Q: What does DFT-r2SCAN give for TiMo2In (space group P4/nmm)?
A: The volume of the conventional unit cell is 142.8 Å³ and the number of formula units Z is 2.

Task: estimate the r2SCAN+rVV10 result for monoclinic At1 Rb3 Sb1 (space group C2/m, No. 12).
Answer: cell volume V 961.2 Å³, number of atoms in the cell 20 and volume per atom 48.06 Å³

Q: What does PET-OMat-S (machine-learned potential) give for tetragonal Mn$_{2}$Al$_{5}$ intermetallic (space group P4/mbm, No. 127)?
A: The volume of the unit cell is 204.6 Å³, the number of atoms in the cell is 14 and the volume per atom is 14.62 Å³.

Q: What does vdW-DF-cx give for Cr6InP (space group Pm-3)?
A: The volume of the conventional unit cell is 98.37 Å³, the number of formula units Z is 1 and the volume per atom is 12.30 Å³.

Task: estimate the r2SCAN+rVV10 result for orthorhombic Rb$_{3}$Mg$_{2}$HgBi$_{3}$ intermetallic (space group Cmme, No. 67).
Answer: unit cell volume 1269 Å³, number of formula units Z 4 and volume per atom 35.26 Å³

Q: What does SevenNet-0 (machine-learned potential) give for rhombohedral cesium lithium bismuth bromide CsLi$_{2}$BiBr$_{6}$ (space group R$\bar{3}$, No. 148)?
A: The cell volume V (hexagonal axes, 30 atoms) is 1155 Å³ and the volume per atom is 38.48 Å³.

Q: What does r2SCAN+rVV10 give for rhombohedral rubidium lanthanum actinium sulfide Rb$_{4}$LaAc$_{3}$S$_{8}$ (space group R$\bar{3}$m, No. 166)?
A: The conventional cell volume (hexagonal axes, 48 atoms) is 1534 Å³.

Q: What does DFT-r2SCAN give for AgCuFe2O4 (space group P-6m2)?
A: The volume of the conventional unit cell (8 atoms) is 94.84 Å³.

Task: estimate the DFT-PBEsol result for LiGaF4 (space group Cmmm).
Answer: volume of the conventional unit cell (12 atoms) 127.4 Å³

Task: estimate the DFT-PBEsol result for triclinic W$_{8}$NbMo intermetallic (space group P$\bar{1}$, No. 2).
Answer: unit cell volume (10 atoms) 157.9 Å³

Task: estimate the r2SCAN+rVV10 result for rhombohedral H6 Hf1 K2 O6 (space group R$\bar{3}$, No. 148).
Answer: unit cell volume (hexagonal axes, 45 atoms) 470.7 Å³

Q: What does EAM (force field) give for monoclinic TiPt$_{4}$Au$_{4}$ intermetallic (space group Cm, No. 8)?
A: The cell volume (Z = 2) is 290.5 Å³ and the volume per atom is 16.14 Å³.

Task: estimate the DFT-r2SCAN result for monoclinic cesium rhodium oxide CsRhO$_{2}$ (space group C2/m, No. 12).
Answer: unit cell volume (Z = 4) 374.2 Å³ and volume per atom 23.39 Å³

Task: estimate the DFT-r2SCAN result for layered perovskite K$_{2}$MgF$_{4}$.
Answer: cell volume 205.8 Å³ and number of formula units Z 2

Q: What does r2SCAN-L give for TaP (space group R3m)?
A: The volume of the unit cell (hexagonal axes, Z = 6) is 192.8 Å³ and the volume per atom is 16.07 Å³.

Task: estimate the DFT-r2SCAN result for monoclinic calcium ytterbium iron nitride CaYbFeN$_{2}$ (space group C2/m, No. 12).
Answer: volume of the unit cell 300.2 Å³ and number of formula units Z 4

Task: estimate the MACE-MPA-0 (machine-learned potential) result for layered LiCoO₂ (space group R-3m).
Answer: unit cell volume (hexagonal axes, Z = 3) 102.0 Å³

Task: estimate the PET-OMat-S (machine-learned potential) result for trigonal magnesium antimonide Mg$_{3}$Sb$_{2}$ (space group P$\bar{3}$m1, No. 164).
Answer: unit cell volume 132.7 Å³ and number of formula units Z 1

Task: estimate the PBE+U result for hexagonal GdMn$_{3}$Pb$_{2}$ intermetallic (space group P6/mmm, No. 191).
Answer: cell volume 389.5 Å³, number of atoms in the cell 18 and volume per atom 21.64 Å³

Q: What does PET-OMat-S (machine-learned potential) give for cubic Li$_{8}$Na$_{4}$Hg$_{3}$Pb intermetallic (space group Pm$\bar{3}$m, No. 221)?
A: The unit cell volume is 335.6 Å³, the number of formula units Z is 1 and the volume per atom is 20.97 Å³.

Q: What does SevenNet-0 (machine-learned potential) give for rhombohedral Cl12 Cs4 Ga1 P1 (space group R$\bar{3}$m, No. 166) (remark: doubtful: it relaxed to a cell whose proportions differ from the given one's by over 8%)?
A: The conventional cell volume (hexagonal axes) is 1865 Å³, the number of atoms in the cell is 54 and the volume per atom is 34.53 Å³.

Task: estimate the DFT-r2SCAN result for Ga4AlAs2Sb3 (space group Imm2).
Answer: unit cell volume 528.1 Å³ and number of formula units Z 2

Q: What does SevenNet-0 (machine-learned potential) give for CuClI (space group P-1)?
A: The cell volume V is 185.6 Å³ and the number of formula units Z is 2.

Task: estimate the r2SCAN+U+rVV10 result for monoclinic manganese titanium fluoride Mn$_{2}$Ti$_{2}$F$_{15}$ (space group P2$_{1}$, No. 4).
Answer: volume of the unit cell (38 atoms) 515.3 Å³